Computed values

Formula; Space group; Method; Remark; Magnetic moment [μB per formula unit]
Eu4OCl6; #186; PBE+U; -; 27.99
WP2; C2/m; r2SCAN meta-GGA; -; 0.00
ThB; #225; r2SCAN+rVV10; -; 0.00
Mn2FeSi; #216; r2SCAN meta-GGA; -; 2.0
Fe5AlSi4; #19; r2SCAN meta-GGA; -; 6.42
Ag2Ni2OF6; #227; r2SCAN meta-GGA; -; 0.00
LiBiO2; #11; r2SCAN+D4; -; 0.00
Al2CO; Pna21; r2SCAN meta-GGA; -; 0.00
Al2SnTe; #122; r2SCAN+rVV10; -; 0.00
Pr3MgAu5; P63/mcm; r2SCAN meta-GGA; 4f moments left out; 0.00
GdAgIn; P-62m; GGA-PBEsol; -; 7.15
HfVO4; C2/m; r2SCAN meta-GGA; the magnetic order is undecided; 0.00
Sr2CaMn3O6; #69; PBE+U; -; 0.00
TbMnSb2; P4/nmm; GGA-PBEsol; another spin order may be lower; 5.77
trigonal In2S3; -; r2SCAN+rVV10; -; 0.00
Na2PtS3; #12; GGA-PBE; -; 0.00
ScMgNi2Al4; #38; r2SCAN meta-GGA; -; 0.00
CaCN2; #166; r2SCAN+rVV10; -; 0.00
Ti3Zn; #139; r2SCAN meta-GGA; -; 0.00
Mg16TcAs7N24; Pm; r2SCANh; -; 0.00
SrErIr4; F-43m; GGA-PBEsol; another spin order may be lower; 2.89
Cs3As; #59; r2SCAN meta-GGA; -; 0.00
CaIrRhO6; #149; PBEsol+SOC; "doubtful; another spin order may be lower"; 0.70
CrReO5; #85; r2SCAN meta-GGA; -; 0.00